According to r2SCAN, La5ScAg6 (Immm) has an EFG V_zz (Sc) of 0.76 ×10²¹ V/m², a (V_xx − V_yy)/V_zz at the Sc site of 0.56, a modulus of the scandium nuclear quadrupole coupling e²Qq/h of 4.06 MHz and a Sc NQR frequency ν_NQR (highest line) of 0.841 MHz. According to r2SCAN, LaRh2Zn4 (P42/mnm, tetragonal) has an EFG V_zz (Zn) of 5.84 ×10²¹ V/m², a (V_xx − V_yy)/V_zz at the Zn site of 0.47, a modulus of the zinc nuclear quadrupole coupling e²Qq/h of 17.2 MHz and a Zn NQR frequency ν_NQR (highest line) of 4.96 MHz.